With r2SCAN+rVV10, we obtain for Pb3Te2Cl2 in C2/m an electric field gradient Vzz at Te of -8.97 ×10²¹ V/m², an asymmetry parameter η of the Te EFG tensor of 0.08, an electric field gradient Vzz at Cl of 3.79 ×10²¹ V/m², an asymmetry parameter η of the Cl EFG tensor of 0.30, a Cl quadrupolar coupling magnitude of 7.49 MHz and a highest nuclear quadrupole resonance frequency of chlorine of 3.80 MHz.